Calculated properties

Crystal	Space group	Method	Formation energy from the elements [eV atom⁻¹]
SrHClF2	P21/m	r2SCAN	-2.8